Calculated properties

- SrTiGeO₅ [C2/c]: r²SCAN density ρ 4.69 g/cm^3, ΔE vs. competing phases -19 meV/atom, energy of cohesion 5.93 eV/atom
- SrBr2·H2O [Pnma]: r2SCAN+rVV10 density ρ 3.97 g/cm^3, ΔE vs. competing phases -15 meV/atom, energy of cohesion 3.86 eV/atom
- CaCdS₂ [R3̄m]: r2SCAN+rVV10 density ρ 4.20 g/cm^3, ΔE vs. competing phases 40 meV/atom, energy of cohesion 4.02 eV/atom
- PdHg [P6/mmm], spin-unpolarized: r²SCAN density ρ 12.34 g/cm^3, energy of cohesion 2.49 eV/atom, DOS at the Fermi level 0.436 per eV per atom [experiment: PdHg (potarite, P4/mmm): density = 15.09 g/cm³ (calculated from cell, X-ray)]
- SrHg₂ [P6/mmm]: r²SCAN density ρ 9.45 g/cm^3, ΔE vs. competing phases -55 meV/atom, energy of cohesion 1.47 eV/atom, DOS at the Fermi level 0.54 per eV per atom
- CaRhIn [Pnma]: r²SCAN density ρ 6.54 g/cm^3, ΔE vs. competing phases -13 meV/atom, energy of cohesion 3.92 eV/atom, DOS at the Fermi level 0.51 per eV per atom
- Cs₂LiFeO₄ [I4̄m2]: r²SCAN density ρ 4.55 g/cm^3, ΔE vs. competing phases 65 meV/atom, energy of cohesion 4.00 eV/atom
- K₂NiF₅ [Immm]: r2SCAN+U density ρ 3.10 g/cm^3, ΔE vs. competing phases 32 meV/atom
- NbReS₂Br₂ [Imm2]: r2SCAN+rVV10 density ρ 6.65 g/cm^3, ΔE vs. competing phases 78 meV/atom, energy of cohesion 4.87 eV/atom
- CsSbSe2 [C2/c]: optB86b-vdW density ρ 4.33 g/cm^3, ΔE vs. competing phases 36 meV/atom [experiment: CsSbSe2 (P21/c): density = 4.92 g/cm³ (direct density measurement)]
- CePr₂I₂Br₅ [I4/mmm]: r2SCAN+U density ρ 5.47 g/cm^3, DOS at the Fermi level 0.369 per eV per atom
- TaOICl [C2/m]: r2SCAN+rVV10 density ρ 6.24 g/cm^3, ΔE vs. competing phases 14 meV/atom, energy of cohesion 5.30 eV/atom